Computed values

Compound  Symmetry  Method  Remark  Result
Sc₃Pd₅Ag  P6₃/mcm  r²SCAN  -  energy above hull 35 meV/atom; cohesive energy 4.73 eV/atom; states at Fermi level 0.49 per eV per atom; unenhanced Sommerfeld coefficient 10.44 mJ/(mol K²); density 8.45 g/cm³
Hg(NH2)Cl  Pmma  r2SCAN+rVV10  -  vibrational entropy (50 K) 23.5 J/(mol K); vibrational entropy (100 K) 51.0 J/(mol K); vibrational entropy (200 K) 89.0 J/(mol K); vibrational entropy (298 K) 116.0 J/(mol K); vibrational entropy (600 K) 174.0 J/(mol K); vibrational entropy (1000 K) 224.5 J/(mol K)
Y4SbS3  Cmmm  r²SCAN  -  energy above hull 49 meV/atom; cohesive energy 5.49 eV/atom; states at Fermi level 0.37 per eV per atom; unenhanced Sommerfeld coefficient 7.04 mJ/(mol K²); density 5.11 g/cm³; formation energy with spin-orbit coupling -1.999 eV/atom
BaYAgS₃  Cmcm  GGA-PBEsol  -  lowest optical phonon at the zone centre (negative if imaginary) 56.03 cm⁻¹; mean linear thermal expansion coefficient at 300 K 15.94 10⁻⁶/K; mean Grüneisen parameter at 300 K 1.620; heat capacity at constant pressure at 300 K 143.94 J/(mol K); entropy at 298.15 K 213.24 J/(mol K); mean electronic relative permittivity 6.766
Co₃PdSe₈  C2/m  r2SCAN+rVV10  -  energy above hull 42 meV/atom; cohesive energy 3.73 eV/atom; states at Fermi level 0.52 per eV per atom; unenhanced Sommerfeld coefficient 14.6 mJ/(mol K²); density 6.94 g/cm³
Ru2PdAl3  P4/mmm  r²SCAN  -  energy above hull 37 meV/atom; cohesive energy 5.42 eV/atom; states at Fermi level 0.36 per eV per atom; unenhanced Sommerfeld coefficient 5.10 mJ/(mol K²); density 7.96 g/cm³
Y₂ZrP₃  I4/mmm  GGA-PBEsol  -  lowest optical phonon at the zone centre (negative if imaginary) 103.5 cm⁻¹; mean linear thermal expansion coefficient at 300 K 8.668 10⁻⁶/K; mean Grüneisen parameter at 300 K 1.522; heat capacity at constant pressure at 300 K 137.82 J/(mol K); entropy at 298.15 K 166.80 J/(mol K)
Y₃Pd₂Zn₉  Immm  r²SCAN  -  energy above hull 12 meV/atom; cohesive energy 2.92 eV/atom; states at Fermi level 0.49 per eV per atom; unenhanced Sommerfeld coefficient 16.2 mJ/(mol K²); density 7.27 g/cm³
Mo2NiGa  F-43m  PBEsol+DMFT  -  electronic heat capacity coefficient γ 12.156 mJ/(mol K²)
La₃Nb₂N₆  I4/mmm  r²SCAN  -  isochoric heat capacity (50 K) 51 J/(mol K); isochoric heat capacity (100 K) 114 J/(mol K); isochoric heat capacity (200 K) 188 J/(mol K); isochoric heat capacity (298 K) 223 J/(mol K); isochoric heat capacity (600 K) 258 J/(mol K); isochoric heat capacity (1000 K) 268 J/(mol K)
ScRu₂Sb₂  I4/mmm  PBEsol+DMFT  -  electronic heat capacity coefficient γ 7.365 mJ/(mol K²)
Sc3CoZn  Fmmm  r²SCAN  -  energy above hull 66 meV/atom; cohesive energy 3.89 eV/atom; states at Fermi level 0.56 per eV per atom; unenhanced Sommerfeld coefficient 6.60 mJ/(mol K²); density 4.65 g/cm³
BaPtSi4  C2/m  r²SCAN  -  energy above hull 110 meV/atom; cohesive energy 4.84 eV/atom; states at Fermi level 0.17 per eV per atom; unenhanced Sommerfeld coefficient 2.40 mJ/(mol K²); density 6.09 g/cm³; formation energy with spin-orbit coupling -0.434 eV/atom
WCoNi₆  Fmmm  r²SCAN  -  energy above hull 79 meV/atom; cohesive energy 5.04 eV/atom; states at Fermi level 0.75 per eV per atom; unenhanced Sommerfeld coefficient 14.16 mJ/(mol K²); density 11.12 g/cm³; formation energy with spin-orbit coupling 0.037 eV/atom
CoPt₆Ni  P4/mmm  PBEsol+DMFT  -  electronic heat capacity coefficient γ 106.96 mJ/(mol K²)
Y₃CuGe₂  Pnma  r²SCAN  -  energy above hull 11 meV/atom; cohesive energy 4.83 eV/atom; states at Fermi level 0.54 per eV per atom; unenhanced Sommerfeld coefficient 7.62 mJ/(mol K²); density 5.77 g/cm³
HoHg₃  P6₃/mmc  r²SCAN  4f levels left out  energy above hull 0.0 meV/atom; states at Fermi level 0.44 per eV per atom; unenhanced Sommerfeld coefficient 4.16 mJ/(mol K²); density 13.85 g/cm³; formation energy with spin-orbit coupling -0.438 eV/atom
La₂Pd₂Al  Immm  r²SCAN  -  energy above hull 21 meV/atom; cohesive energy 4.75 eV/atom; states at Fermi level 0.70 per eV per atom; unenhanced Sommerfeld coefficient 8.25 mJ/(mol K²); density 7.39 g/cm³
ZrTiMn11  Cm  r²SCAN  -  energy above hull 72 meV/atom; cohesive energy 3.52 eV/atom; states at Fermi level 0.47 per eV per atom; unenhanced Sommerfeld coefficient 14.3 mJ/(mol K²); density 6.24 g/cm³
MgZr₄Au₅  P4/mmm  r²SCAN  -  energy above hull 69 meV/atom; cohesive energy 4.71 eV/atom; states at Fermi level 0.72 per eV per atom; unenhanced Sommerfeld coefficient 16.9 mJ/(mol K²); density 11.83 g/cm³
BaCaZnIn  F4̄3m  r²SCAN  -  energy above hull 97 meV/atom; cohesive energy 2.34 eV/atom; states at Fermi level 0.77 per eV per atom; unenhanced Sommerfeld coefficient 7.28 mJ/(mol K²); density 4.66 g/cm³
BaAgAuS₂  Cmme  r²SCAN  -  isochoric heat capacity (50 K) 65.0 J/(mol K); isochoric heat capacity (100 K) 94.5 J/(mol K); isochoric heat capacity (200 K) 114.0 J/(mol K); isochoric heat capacity (298 K) 119.5 J/(mol K); isochoric heat capacity (600 K) 123.5 J/(mol K); isochoric heat capacity (1000 K) 124.0 J/(mol K)
MgSn(AsO4)2  C2/m  r²SCAN  -  vibrational entropy (50 K) 11 J/(mol K); vibrational entropy (100 K) 46 J/(mol K); vibrational entropy (200 K) 131 J/(mol K); vibrational entropy (298 K) 206 J/(mol K); vibrational entropy (600 K) 378 J/(mol K); vibrational entropy (1000 K) 521 J/(mol K)
Sc₂AgZn₁₆  R3m  r²SCAN  -  energy above hull 2 meV/atom; cohesive energy 2.02 eV/atom; states at Fermi level 0.29 per eV per atom; unenhanced Sommerfeld coefficient 13.1 mJ/(mol K²); density 7.22 g/cm³